Simulation summary

Crystal  Space group  System  Functional  Result
orthorhombic CoIn2TeO8  Cmmm  -  r2SCAN+U  volume 11.7 Å³ per atom
monoclinic AlVO4  C2/m  at 600 kelvin  r2SCAN  frequency below which heat is carried (50%) 98 cm-1; frequency below which heat is carried (90%) 387 cm-1
tetragonal LaHfNbIr2  I-4m2  -  r2SCAN  energy of formation -0.78 eV per atom
orthorhombic TaWCuAl5  Pmm2  -  r2SCAN  energy of formation -0.23 eV per atom